[r2SCAN+rVV10] Ba2 Cl7 Er1 (space group P2_1/c, #14), (010)-oriented surface, terminated by Cl over Er, from the bulk band edges (remark: 4f levels left out): CBM depth below vacuum = 2.47 eV
[r2SCAN+rVV10] Be1 Br10 Sc6 (space group P-1, #2): E_hull = 8 meV atom⁻¹, cohesive energy (E_coh) = 4.19 eV atom⁻¹, theoretical density = 4.09 g/cm^3